DFT results

Q: What does r2SCAN meta-GGA give for Y₂CaCSb [P4/mmm, tetragonal]?
A: The Vzz(C) is 0.79 ×10²¹ V/m², the EFG asymmetry parameter η at the C site is 0.00, the Vzz(Sb) is 4.62 ×10²¹ V/m², the EFG asymmetry parameter η at the Sb site is 0.00, the size of the Sb NMR quadrupolar coupling CQ is 60.6 MHz and the frequency of the uppermost Sb NQR line is 18.2 MHz.

Task: estimate the r2SCAN+rVV10 result for C₄H₈N₂O₆U [C2/c, monoclinic].
Answer: Vzz(N) 8.64 ×10²¹ V/m², EFG asymmetry parameter η at the N site 0.81, size of the N NMR quadrupolar coupling CQ 4.27 MHz, frequency of the uppermost N NQR line 4.07 MHz, Vzz(U) 83.9 ×10²¹ V/m² and EFG asymmetry parameter η at the U site 0.21

Task: estimate the r2SCAN meta-GGA result for MgPt2Ge [Cmcm].
Answer: Vzz(Mg) 1.02 ×10²¹ V/m², EFG asymmetry parameter η at the Mg site 0.54, size of the Mg NMR quadrupolar coupling CQ 4.90 MHz, frequency of the uppermost Mg NQR line 1.40 MHz, Vzz(Ge) -5.92 ×10²¹ V/m² and EFG asymmetry parameter η at the Ge site 0.71

Q: What does r2SCAN meta-GGA give for the rhodium niobium oxide RhNbO₄ [Cmmm, orthorhombic]?
A: The Vzz(Rh) is 2.22 ×10²¹ V/m², the EFG asymmetry parameter η at the Rh site is 0.53, the Vzz(Nb) is -9.33 ×10²¹ V/m², the EFG asymmetry parameter η at the Nb site is 0.67, the size of the Nb NMR quadrupolar coupling CQ is 72.2 MHz and the frequency of the uppermost Nb NQR line is 11.6 MHz.

Task: estimate the r2SCAN meta-GGA result for Ac2H2SeS [P-3m1].
Answer: Vzz(Se) 2.09 ×10²¹ V/m², EFG asymmetry parameter η at the Se site 0.00, Vzz(S) 0.31 ×10²¹ V/m², EFG asymmetry parameter η at the S site 0.00, size of the S NMR quadrupolar coupling CQ 0.521 MHz and frequency of the uppermost S NQR line 0.261 MHz

Q: What does r2SCAN+rVV10 give for C₁₁H₁₁N₃O₆S [Cc, monoclinic]?
A: The Vzz(S) is -1.94 ×10²¹ V/m², the EFG asymmetry parameter η at the S site is 0.57, the size of the S NMR quadrupolar coupling CQ is 3.25 MHz and the frequency of the uppermost S NQR line is 1.71 MHz.

Q: What does r2SCAN meta-GGA give for La₃Rh₄Ga₄ intermetallic [I-43m, cubic]?
A: The Vzz(La) is -23.1 ×10²¹ V/m², the EFG asymmetry parameter η at the La site is 0.00, the size of the La NMR quadrupolar coupling CQ is 115 MHz, the frequency of the uppermost La NQR line is 24.6 MHz, the Vzz(Rh) is -2.13 ×10²¹ V/m² and the EFG asymmetry parameter η at the Rh site is 0.00.

Q: What does r2SCAN meta-GGA give for the zirconium platinum phosphide ZrPtP [P-6m2, hexagonal]?
A: The Vzz(Zr) is 1.14 ×10²¹ V/m², the EFG asymmetry parameter η at the Zr site is 0.00, the size of the Zr NMR quadrupolar coupling CQ is 4.85 MHz, the frequency of the uppermost Zr NQR line is 1.45 MHz, the Vzz(P) is -2.60 ×10²¹ V/m² and the EFG asymmetry parameter η at the P site is 0.00.

Q: What does r2SCAN+rVV10 give for C₁₀H₇Cl₂NO [P-1, triclinic]?
A: The Vzz(O) is 16.8 ×10²¹ V/m², the EFG asymmetry parameter η at the O site is 0.66, the size of the O NMR quadrupolar coupling CQ is 10.4 MHz, the frequency of the uppermost O NQR line is 2.91 MHz, the Vzz(N) is -9.02 ×10²¹ V/m² and the EFG asymmetry parameter η at the N site is 0.08.

Task: estimate the r2SCAN meta-GGA result for the cesium rhodium arsenide CsRh₂As₂ [I4/mmm, tetragonal].
Answer: Vzz(Cs) -9.92 ×10²¹ V/m², EFG asymmetry parameter η at the Cs site 0.00, size of the Cs NMR quadrupolar coupling CQ 0.823 MHz, frequency of the uppermost Cs NQR line 0.176 MHz, Vzz(Rh) 1.64 ×10²¹ V/m² and EFG asymmetry parameter η at the Rh site 0.00

Q: What does r2SCAN meta-GGA give for the scandium ruthenium aluminum silicide Sc₃RuAl₃Si₂ [P-62m, hexagonal]?
A: The Vzz(Sc) is -1.76 ×10²¹ V/m², the EFG asymmetry parameter η at the Sc site is 0.87, the size of the Sc NMR quadrupolar coupling CQ is 9.37 MHz, the frequency of the uppermost Sc NQR line is 1.84 MHz, the Vzz(Ru) is 1.65 ×10²¹ V/m² and the EFG asymmetry parameter η at the Ru site is 0.00.

Q: What does r2SCAN meta-GGA give for Ag6Zn5Ga [Cmmm]?
A: The Vzz(Ga) is 0.42 ×10²¹ V/m², the EFG asymmetry parameter η at the Ga site is 0.59, the size of the Ga NMR quadrupolar coupling CQ is 1.72 MHz and the frequency of the uppermost Ga NQR line is 0.910 MHz.

Task: estimate the r2SCAN meta-GGA result for the manganese rhodium palladium germanide MnRhPdGe [I-4m2, tetragonal].
Answer: Vzz(Mn) 0.64 ×10²¹ V/m², EFG asymmetry parameter η at the Mn site 0.00, size of the Mn NMR quadrupolar coupling CQ 5.11 MHz, frequency of the uppermost Mn NQR line 1.53 MHz, Vzz(Rh) 0.37 ×10²¹ V/m² and EFG asymmetry parameter η at the Rh site 0.87

Task: estimate the r2SCAN+rVV10 result for Ag4ICl3 [I-42m].
Answer: Vzz(Ag) 1.23 ×10²¹ V/m², EFG asymmetry parameter η at the Ag site 0.01, Vzz(I) 0.95 ×10²¹ V/m², EFG asymmetry parameter η at the I site 0.00, size of the I NMR quadrupolar coupling CQ 15.9 MHz and frequency of the uppermost I NQR line 4.77 MHz

Task: estimate the r2SCAN meta-GGA result for SrLu2O4 [Fd-3m].
Answer: Vzz(Sr) 0.00 ×10²¹ V/m², Vzz(Lu) -21.1 ×10²¹ V/m², EFG asymmetry parameter η at the Lu site 0.00, size of the Lu NMR quadrupolar coupling CQ 1780 MHz, frequency of the uppermost Lu NQR line 381 MHz and Vzz(O) -2.32 ×10²¹ V/m²

Task: estimate the r2SCAN meta-GGA result for Pd₅GaBi intermetallic [P4/mmm, tetragonal].
Answer: Vzz(Ga) -1.21 ×10²¹ V/m², EFG asymmetry parameter η at the Ga site 0.00, size of the Ga NMR quadrupolar coupling CQ 5.02 MHz, frequency of the uppermost Ga NQR line 2.51 MHz, Vzz(Bi) -26.8 ×10²¹ V/m² and EFG asymmetry parameter η at the Bi site 0.00